Simulation summary

Compound & Space group & System & Theory & Wire-grid polarizer extinction ratio at 365 nm [dB] & Transmittance of the wire-grid polariser at a wavelength of 365 nm [%] \\
\hline
cubic iron cobalt germanide Fe$_6$CoGe & #225 & - & Meep, on r²SCAN & 29.0 & 67 \\
tetragonal intermetallic VPd$_6$Al & #123 & - & Meep, on r²SCAN & 28.6 & 69 \\
ZrFe6Ge6 & P6/mmm & - & Meep, on r²SCAN & 39.2 & 63 \\
W2CuGa2Al3 & P-4m2 & gap: HSE06, wavelength: 365, period: 100, width: 30, height: 150 & Meep, on r²SCAN & 53.8 & 56 \\
triclinic nickel cobalt oxide Ni$_2$Co$_3$O$_9$ & #2 & gap: HSE06, wavelength: 365, period: 100, width: 30, height: 150 & Meep, on r²SCAN & 23.5 & 66 \\
monoclinic hafnium titanium carbide Hf$_5$TiC$_5$ & #12 & - & Meep, on r²SCAN & 23.9 & 66 \\
rhombohedral InCdSbTe & #160 & gap: G0W0, wavelength: 365, period: 100, width: 30, height: 150 & Meep, on r²SCAN+rVV10 with the gap of G0W0 from r²SCAN & 23.9 & 68 \\
ZnGaAsS & R3m & - & Meep, on r²SCAN with the gap of HSE06 & 8.1 & 84 \\
rhombohedral nickel boride NiB$_{12}$ & #166 & - & Meep, on r²SCAN with the gap of HSE06 & 16.9 & 73 \\
Ag2GeTeSe2 & Imm2 & - & Meep, on r²SCAN & 20.3 & 70 \\
orthorhombic Bi$_2$SeS$_2$ & #62 & gap: HSE06, wavelength: 365, period: 100, width: 30, height: 113 & Meep, on r²SCAN with the gap of HSE06 & 44.7 & 65 \\
LiBaAs & P4/nmm & - & Meep, on r²SCAN with the gap of HSE06 & 20.9 & 69 \\